NbNi2 (space group Immm), +2.4% biaxial strain in the (001) plane | vdW-DF-cx (remark: doubtful: the differences between the cells may be largely numerical noise or rounding) | lowest zone-center optical phonon frequency (negative if imaginary): 149.4 cm⁻¹
BaMn2Sn2 (space group I4/mmm), +2.25% shear strain between [100] and [001] | DFT-r2SCAN | lowest zone-center optical phonon frequency (negative if imaginary): 41.10 cm⁻¹
hafnium zirconium nickel silicide (HfZrNiSi3) (space group Amm2, orthorhombic), in the unit cell of HfTiNiSi3 | DFT-r2SCAN | lowest zone-center optical phonon frequency (negative if imaginary): 125.2 cm⁻¹
ZnAl3 intermetallic (space group P-6m2, hexagonal) | DFT-PBEsol | lowest zone-center optical phonon frequency (negative if imaginary): 49.76 cm⁻¹ | ab-plane electron-phonon resistivity at 300 K: 5.098 uOhm cm | c-axis resistivity due to electron-phonon scattering at 300 K: 4.971 uOhm cm | λep: 0.565 | mean free path of electrons at 300 K: 12.40 nm